Crystal; Symmetry; System; Method; Remark; Result
YbPt2B; P6222; (11-20) surface, 3.6 Å film; DFT-HSE06; doubtful; near-Fermi-level density of states (DOS, window half-width ≈ 0.2 eV) 0.254 states/eV per atom
glassy Al2HfO5; -; O(i), averaged over sites; DFT-r2SCAN; "the same calculation in HSE06 failed its lab check; a learned potential made the glass"; "(1+/0) CTL above the VBM 0.22 eV; (0/1−) CTL above the VBM 1.07 eV; (1−/2−) CTL above the VBM 0.83 eV; (0/2−) CTL above the VBM 0.95 eV"
GeSi10C; P3m1; -1% biaxial strain in the (0001) plane; DFT-r2SCAN; without LO-TO splitting; top zone-centre optical mode 737 cm⁻¹
Ag4ZnAl7; P-3m1; -; DFT-r2SCAN; -; "Re(ε) at 633 nm -24; ε2 at 633 nm 23"
MgNiSnO9P2; Pnma; -; DFT-HSE06; -; "calculated minimum direct band gap 4.62 eV; calculated band gap in the presence of spin-orbit coupling 4.62 eV"
FeAuO3; C2/m; -; r2SCAN+U; -; C46 14.2 GPa
Au4AgSr; P-6m2; -; DFT-HSE06; doubtful: it includes the strain energy of another functional's geometry; heat of formation -0.41 eV atom⁻¹
(100)-oriented PdRb2N2O4Cl2 surface; Cmce; film thickness 7.6 Å; DFT-r2SCAN; -; calculated bandgap 2.01 eV
(010)-oriented PbK2SeTe surface; P21/m; film thickness 13.5 Å; DFT-r2SCAN; -; CBM depth below vacuum 2.55 eV
Mo12CrIn11O48; Cmmm; -; r2SCAN+U; the magnetic order is undecided; "largest local moment 2.46 Bohr magnetons; saturation magnetic polarisation Js 0.20 T; energy of the lowest non-ferromagnetic order relative to the ferromagnetic state 0.0 meV per magnetic atom"
In4GaAsSb4; Imm2; -1.2% biaxial strain in the (001) plane; optPBE-vdW; -; cell volume per atom 33.8 A^3/atom
ordered Mg0.5Zn0.5SnAs2; I-4; V(Mg); r2SCAN+rVV10 with HSE06 band edges; further charges may be stable; "number of unpaired electrons in the +1 charge state 1; number of unpaired electrons in the -2 charge state 0.00"
Y2FeRu3; R-3m; -; DFT-r2SCAN; -; "Re(ε) at 633 nm -9.9; ε2 at 633 nm 29"
Rb2YP2S7; C2; -; r2SCAN+rVV10; -; cell volume per atom 25.5 A^3/atom
Sr3Al2As4; C2/c; -; r2SCAN+D3(BJ); -; "one-third of the trace of the high-frequency dielectric tensor 7.981; directionally averaged long-wavelength refractive index 2.825"
ZrSe2O6; P21/c; -; DFT-r2SCAN; -; bulk modulus K 40 GPa